Q: What does r²SCAN with HSE06 band edges give for Ni substituting for Ta (Ni_Ta) in Ca2Ta2O7 [C2/m, No. 12] (remark: further charges may be stable)?
A: The PL FWHM (300 K, electron capture, initial charge -1) is 0.61 eV.

Q: What does r²SCAN with HSE06 band edges give for K substituting for Ba (K_Ba) in BaGeOF4 [Pbcm, No. 57] (remark: further charges may be stable)?
A: The PL FWHM (300 K, electron capture, initial charge 0) is 0.78 eV.

Task: estimate the r²SCAN with HSE06 band edges result for interstitial Ti (Ti_i) in layered perovskite La2Ti2O7 [P21, No. 4] (remark: further charges may be stable).
Answer: 300 K emission peak width (FWHM) for capture of a VBM hole by the +3 charge state 0.59 eV

Q: What does r²SCAN with HSE06 band edges give for a Ge antisite on the Sn site (Ge_Sn) in SnGeO4 [I41md, No. 109]?
A: The PL FWHM (300 K, electron capture, initial charge +1) is 0.64 eV.

Task: estimate the r²SCAN with HSE06 band edges result for a Ga antisite on the N site (Ga_N) in Mg2GaPN4 [Pmn21, No. 31] (site 4b at 0.22 0.81 0.09) (remark: further charges may be stable).
Answer: 300 K emission peak width (FWHM) for capture of a VBM hole by the 0 charge state 0.52 eV

Q: What does r²SCAN with HSE06 band edges give for Mg substituting for Na (Mg_Na) in Na4CdU3N8 [R-3m, No. 166] (site 3a at 0 0 0) (remark: further charges may be stable)?
A: The 300 K emission peak width (FWHM) for capture of a VBM hole by the 0 charge state is 0.42 eV.

Q: What does r²SCAN with HSE06 band edges give for Si on Sb's site in Sr2ScSbO6 [P21/c] (remark: further charges may be stable)?
A: The PL FWHM (300 K, electron capture, initial charge 0) is 0.74 eV.

Task: estimate the r²SCAN with HSE06 band edges result for a Ti antisite on the Bi site (Ti_Bi) in Bi12TiO20 [I23, No. 197] (remark: further charges may be stable).
Answer: 300 K emission peak width (FWHM) for capture of a VBM hole by the 0 charge state 0.65 eV

Task: estimate the r²SCAN with HSE06 band edges result for Li substituting for Sr (Li_Sr) in Sr2LaGaO5 [Fmmm, No. 69] (site 8g at 0.17 0 0).
Answer: PL FWHM (300 K, electron capture, initial charge 0) 0.63 eV

Q: What does HSE06 give for C on N's site in InAl7N8 [Cm] (site 2a at 0.28 0 0.67)?
A: The PL FWHM (300 K, electron capture, initial charge 0) is 0.59 eV.

Q: What does r²SCAN with HSE06 band edges give for Nd on Ca's site in CaV2O6 [C2/m] (remark: further charges may be stable)?
A: The 300 K emission peak width (FWHM) for capture of a VBM hole by the 0 charge state is 0.45 eV.

Q: What does r²SCAN with HSE06 band edges give for a Sr antisite on the Ga site (Sr_Ga) in SrGa2O4 [P21, No. 4] (site 2a at 0.27 0.34 0.2) (remark: further charges may be stable)?
A: The PL FWHM (300 K, electron capture, initial charge 0) is 0.68 eV.

Task: estimate the DD-RSH-CAM result for Ag substituting for Zn (Ag_Zn) in ZnO.
Answer: PL FWHM (300 K, electron capture, initial charge 0) 0.60 eV

Q: What does HSE06 give for Al substituting for Ge (Al_Ge) in Ca2Ge7O16 [P-4b2, No. 117] (site 4g at 0.37 0.87 0)?
A: The PL FWHM (300 K, electron capture, initial charge 0) is 0.78 eV.

Task: estimate the r²SCAN with HSE06 band edges result for Zr substituting for La (Zr_La) in double perovskite La2MgGeO6.
Answer: 300 K emission peak width (FWHM) for capture of a VBM hole by the 0 charge state 0.66 eV

Task: estimate the r²SCAN+rVV10 with HSE06 band edges result for a Zn antisite on the Se site (Zn_Se) in MgZnSe2 [Pna21, No. 33] (site 4a at 0.07 0.62 0.37) (remark: further charges may be stable).
Answer: PL FWHM (300 K, electron capture, initial charge +2) 0.49 eV

Q: What does r²SCAN with HSE06 band edges give for Zr substituting for Y (Zr_Y) in hexagonal Y2O2S [P-3m1, No. 164]?
A: The 300 K emission peak width (FWHM) for capture of a VBM hole by the 0 charge state is 0.58 eV.

Q: What does HSE06 give for an As antisite on the Al site (As_Al) in Al2SbAs [P-4m2, No. 115]?
A: The 300 K emission peak width (FWHM) for capture of a VBM hole by the 0 charge state is 0.22 eV.

Task: estimate the r²SCAN+rVV10 with HSE06 band edges result for O on As's site in Rb2Zn2AsP [P-6m2] (remark: further charges may be stable).
Answer: 300 K emission peak width (FWHM) for capture of a VBM hole by the -1 charge state 0.37 eV

Q: What does DD-RSH-CAM give for La substituting for Pb (La_Pb) in Pb2ZrTiO6 [R3m, No. 160] (site 3a at 0 0 0.5) (remark: further charges may be stable)?
A: The 300 K emission peak width (FWHM) for capture of a VBM hole by the 0 charge state is 0.63 eV.

Q: What does r²SCAN with HSE06 band edges give for a H interstitial defect (H_i) in TmMoO4F [C2/m, No. 12]?
A: The 300 K emission peak width (FWHM) for capture of a VBM hole by the 0 charge state is 0.80 eV.

Q: What does r²SCAN with HSE06 band edges give for O substituting for Se (O_Se) in marcasite-type FeSe2 [Pnnm, No. 58] (remark: further charges may be stable)?
A: The 300 K emission peak width (FWHM) for capture of a VBM hole by the -1 charge state is 0.21 eV.

Task: estimate the r²SCAN with HSE06 band edges result for Cl on S's site in HP2-SiS2 [P21/c] (site 4e at 0.41 0.14 0.58).
Answer: 300 K emission peak width (FWHM) for capture of a VBM hole by the 0 charge state 0.58 eV

Task: estimate the r²SCAN with HSE06 band edges result for Zn on Sr's site in Sr9Cu2Zn4O14 [C2/m] (site 4i at 0.19 0 0.73).
Answer: PL FWHM (300 K, electron capture, initial charge +1) 0.55 eV